Compound; Symmetry; Case; Theory; Atomic volume [Å3/atom]
Au4I5Br; P1; -; r2SCAN+rVV10; 33.8
Hg4SeTe3; P-4m2; -; DFT-PBEsol; 33.2
LuAlCl6; C2; -; r2SCAN+rVV10; 25.1
YAlN2; P3m1; (0001) in-plane biaxial strain of +1.5%; DFT (LDA); 13.9